First-principles data

| Compound | Space group | Theory | Conduction-band effective mass [mₑ] |
|---|---|---|---|
| barium lead hafnium oxide (BaPbHf₂O₆) | P4/mmm, no. 123 | DFT (PBE) | 0.82 |